compound	symmetry	system	functional	remark	result
MgBe5As2Se3	#44	bands: hse06, direction: fastest, kelvin: 300, field: 100, length: 50	ensemble Monte Carlo (on r²SCAN's valleys corrected by HSE06)	-	peak drift velocity vp of electrons 1.77 10⁷ cm/s; E-field to attain 90% of max. electron velocity 96 kV/cm; drop in electron drift velocity from its peak to its value at twice the peak field 20 %; electron vd (100 kV/cm) 1.62 10⁷ cm/s; electron ⟨E⟩ at 100 kV/cm 0.099 eV; transient electron drift velocity averaged over the initial 50 nm at 100 kV/cm 1.55 10⁷ cm/s
rosiaite (PbSb2O6)	-	bands: hse06, direction: fastest, kelvin: 300, field: 100, length: 50	ensemble Monte Carlo (on r²SCAN's valleys corrected by HSE06)	-	peak drift velocity vp of electrons 1.79 10⁷ cm/s; E-field to attain 90% of max. electron velocity 400 kV/cm; electron vd (100 kV/cm) 0.66 10⁷ cm/s; electron ⟨E⟩ at 100 kV/cm 0.051 eV; transient electron drift velocity averaged over the initial 50 nm at 100 kV/cm 0.63 10⁷ cm/s; electron drift mobility in the field direction from Monte Carlo simulation 77 cm²/(V s)
ordered Mg0.5Zn0.5O	#156	-	ensemble Monte Carlo (on r²SCAN's valleys corrected by HSE06)	-	peak drift velocity vp of electrons 2.68 10⁷ cm/s; E-field to attain 90% of max. electron velocity 340 kV/cm; electron drift mobility in the field direction from Monte Carlo simulation 380 cm²/(V s); electron ⟨E⟩ at 300 kV/cm 0.221 eV; transient electron drift velocity averaged over the initial 50 nm at 300 kV/cm 2.04 10⁷ cm/s; electron vd (300 kV/cm) 2.20 10⁷ cm/s
ordered Sr0.5Ca0.5P	#189	-	ensemble Monte Carlo (on r²SCAN's valleys corrected by HSE06)	still rising where the simulation ends	peak drift velocity vp of electrons 0.458 10⁷ cm/s
3C-SiC	-	bands: hse06, direction: fastest, kelvin: 300, field: 100, length: 50	ensemble Monte Carlo (on r²SCAN's valleys corrected by HSE06)	-	peak drift velocity vp of electrons 2.65 10⁷ cm/s; E-field to attain 90% of max. electron velocity 160 kV/cm; drop in electron drift velocity from its peak to its value at twice the peak field 18 %; electron vd (100 kV/cm) 2.13 10⁷ cm/s; electron ⟨E⟩ at 100 kV/cm 0.106 eV; transient electron drift velocity averaged over the initial 50 nm at 100 kV/cm 1.98 10⁷ cm/s
Zn3BeSe4	#121	bands: hse06, direction: fastest, kelvin: 300, field: 100, length: 50	ensemble Monte Carlo (on r²SCAN's valleys corrected by HSE06)	-	peak drift velocity vp of electrons 1.83 10⁷ cm/s; E-field to attain 90% of max. electron velocity 32 kV/cm; threshold field Eth for peak electron velocity 41 kV/cm; drop in electron drift velocity from its peak to its value at twice the peak field 36 %; electron vd (100 kV/cm) 1.03 10⁷ cm/s; electron ⟨E⟩ at 100 kV/cm 0.795 eV